With r2SCAN+U, we obtain for Y3Fe2Al3O12 garnet a heat capacity at 50 K and constant volume of 30 J/(mol K), a heat capacity at 100 K and constant volume of 120 J/(mol K), a heat capacity at 200 K and constant volume of 276 J/(mol K), a heat capacity at 298 K and constant volume of 362 J/(mol K), a heat capacity at 600 K and constant volume of 456 J/(mol K) and a heat capacity at 1000 K and constant volume of 482 J/(mol K). With PBEsol+DMFT, we obtain for Ti4GaC2O (P-6m2) a γel of 8.544 mJ/(mol K²). Calculations on trigonal TiPtTe4 (P-3m1) with PBEsol+DMFT yield a γel of 7.668 mJ/(mol K²). With PBEsol+DMFT, we obtain for a (100)-oriented surface of monoclinic CoNiInSb (P21) (thickness t = 4.9 Å) a γel of 33.384 mJ/(mol K²). Calculations on hexagonal Ru2Ir (P63/mmc) with PBEsol+DMFT yield a γel of 6.516 mJ/(mol K²). With DFT (r2SCAN), we obtain for monoclinic double perovskite Sr2InNbO6 a phonon contribution to the entropy (T = 50 K) of 16 J/(mol K), a phonon contribution to the entropy (T = 100 K) of 62 J/(mol K), a phonon contribution to the entropy (T = 200 K) of 155 J/(mol K), a phonon contribution to the entropy (T = 298 K) of 230 J/(mol K), a phonon contribution to the entropy (T = 600 K) of 385 J/(mol K) and a phonon contribution to the entropy (T = 1000 K) of 508 J/(mol K). Calculations on tetragonal CuNiS2 (P-4m2) with DFT (r2SCAN) yield a hull distance of 32 meV per atom, a cohesive energy of 3.98 eV atom⁻¹, a density of states at the Fermi energy of 0.66 per eV per atom, a bare electronic specific heat coefficient γ of 6.20 mJ/(mol K²) and a density of 4.60 g/cm³. Calculations on tetragonal NbAuGa2 (P4/mmm) with DFT (r2SCAN) yield a hull distance of 20 meV per atom, a cohesive energy of 4.18 eV atom⁻¹, a density of states at the Fermi energy of 0.27 per eV per atom, a bare electronic specific heat coefficient γ of 2.52 mJ/(mol K²), a density of 10.98 g/cm³ and a formation energy E_f calculated with spin–orbit coupling (SOC) of -0.312 eV atom⁻¹. Calculations on K2Sc2SnS6 (C2/m) with r2SCAN+rVV10 yield a heat capacity at 50 K and constant volume of 60 J/(mol K), a heat capacity at 100 K and constant volume of 148 J/(mol K), a heat capacity at 200 K and constant volume of 228 J/(mol K), a heat capacity at 298 K and constant volume of 252 J/(mol K), a heat capacity at 600 K and constant volume of 268 J/(mol K) and a heat capacity at 1000 K and constant volume of 272 J/(mol K). With DFT (r2SCAN), we obtain for Pt2CuZn (Cmmm) a hull distance of 0.0 meV per atom, a cohesive energy of 4.60 eV atom⁻¹, a density of states at the Fermi energy of 0.34 per eV per atom, a bare electronic specific heat coefficient γ of 3.24 mJ/(mol K²), a density of 15.64 g/cm³ and a formation energy E_f calculated with spin–orbit coupling (SOC) of -0.391 eV atom⁻¹. Calculations on LaBiO2Se (P21/m) with DFT (r2SCAN) yield a phonon contribution to the entropy (T = 50 K) of 22.0 J/(mol K), a phonon contribution to the entropy (T = 100 K) of 59.0 J/(mol K), a phonon contribution to the entropy (T = 200 K) of 118.5 J/(mol K), a phonon contribution to the entropy (T = 298 K) of 161.0 J/(mol K), a phonon contribution to the entropy (T = 600 K) of 243.0 J/(mol K) and a phonon contribution to the entropy (T = 1000 K) of 305.5 J/(mol K). Calculations on TiNb2Ga3 (P2/m) with PBEsol+DMFT yield a γel of 6.708 mJ/(mol K²).